DFT results

| formula | symmetry | theory | result |
|---|---|---|---|
| Ti3RuPd4 | P4/mmm | HSEsol | unit cell volume (8 atoms) 116.3 Å³ |
| Cs2LiNbS4 | P-1 | r2SCAN+rVV10 | unit cell volume 486.1 Å³; number of atoms in the cell 16 |
| Ga26BiAs27 | F-43m | r2SCANh | unit cell volume (216 atoms) 4981 Å³ |
| TaZrCrRu | P4mm | HSE06 | unit cell volume 65.15 Å³; number of atoms in the cell 4 |
| neptunium diarsenide | P4/nmm | PET-OMat-S (machine-learned potential) | unit cell volume (6 atoms) 126.6 Å³ |
| Ge2Si7C | Imm2 | GFN1-xTB (tight binding) | unit cell volume (20 atoms) 401.1 Å³ |
| MgPb3Sn2S6 | P3m1 | PET-OMAD-S (machine-learned potential) | unit cell volume (12 atoms) 283.1 Å³ |
| Cd2STe | R3m | TPSS | unit cell volume (hexagonal axes) 370.4 Å³; number of atoms in the cell 12 |
| Mg2CdHgTe4 | I-4 | PET-OMAD-S (machine-learned potential) | unit cell volume 541.8 Å³; number of formula units Z 2 |
| ScTa6Nb2 | P-3m1 | PET-OMat-S (machine-learned potential) | unit cell volume (Z = 1) 168.8 Å³ |
| C26H27NO4 | P1 | r2SCAN+rVV10 | unit cell volume (58 atoms) 524.3 Å³; volume per atom 9.040 Å³ |
| Zr3Sc2Zn | P4/mmm | LDA | unit cell volume 120.9 Å³; number of formula units Z 1 |